Calculated properties

RaPtBr6 in R-3m
functional: DFT (PBEsol)
formation energy from the elements: -1.1 eV atom⁻¹

MgCd3Zn3S7 in R3m
functional: PET-OMat-S (machine-learned potential)
formation energy from the elements: -0.8 eV atom⁻¹

Na4AgAsSe in Imma
functional: r2SCAN meta-GGA
formation energy from the elements: -0.8 eV atom⁻¹

Y4PNS2 in P2/m
functional: HSE06 hybrid DFT
remark: doubtful: it includes the strain energy of another functional's geometry
formation energy from the elements: -2.0 eV atom⁻¹

Ta3FeN in Cmcm
functional: r2SCAN meta-GGA
formation energy from the elements: -0.6 eV atom⁻¹

Rb2TlInO4 in P2/m
functional: WC
remark: doubtful: it includes the strain energy of another functional's geometry
formation energy from the elements: -1.3 eV atom⁻¹

Ag3PO4 in I-42m
functional: DFT (PBEsol)
formation energy from the elements: -1.0 eV atom⁻¹
experimental value: Ag3PO4 (P-43n): formation enthalpy -988.31 kJ/mol

CaCo2N2 in I4/mcm
functional: PET-OMat-S (machine-learned potential)
formation energy from the elements: -0.4 eV atom⁻¹